Computed values

Mn$_3$Sn$_2$ in Pnma, no. 62 by r2SCAN (remark: doubtful) -> conventional cell volume (20 atoms) 370.3 Å³
ZrPtNi$_4$ in F$\bar{4}$3m, no. 216 by HISS -> unit cell volume 299.9 Å³, number of atoms in the cell 24, volume per atom 12.50 Å³